1. Hf₃Ga₃Al₂ (No. 63): r²SCAN unit cell volume 560.6 Å³, number of formula units Z 4
2. In3Al2Sb2As3 (R3m): OFR2 conventional cell volume (hexagonal axes, 30 atoms) 851.3 Å³, volume per atom 28.38 Å³
3. Hf₃VCo₄ (No. 123): MACE-MPA-0 (machine-learned potential) conventional cell volume (Z = 1) 117.0 Å³
4. Tl2SbBr5 (C2): r²SCAN+rVV10 unit cell volume 626.4 Å³, number of formula units Z 2
5. TiAl₈ (No. 139): GGA-PBEsol volume of the conventional unit cell (Z = 2) 289.1 Å³
6. CoCuSb3 (P63mc): vdW-DF-C09 conventional cell volume (Z = 2) 203.8 Å³
7. indium(III) antimonide: LDA unit cell volume (8 atoms) 265.4 Å³, volume per atom 33.18 Å³
8. Cu₅S₄Te (No. 82): r²SCAN unit cell volume 370.7 Å³, number of formula units Z 2
9. NiVP2 (P63/mmc): HISS volume of the conventional unit cell 98.53 Å³, number of atoms in the cell 8, volume per atom 12.32 Å³
10. Li₃AgLu₄Te₈ (No. 164): r²SCAN volume of the unit cell 445.1 Å³, number of atoms in the cell 16
11. MoRuNi (No. 11): r²SCAN volume of the unit cell 79.09 Å³, number of atoms in the cell 6
12. MgTe (P63mc): LDA conventional cell volume 394.1 Å³, number of formula units Z 6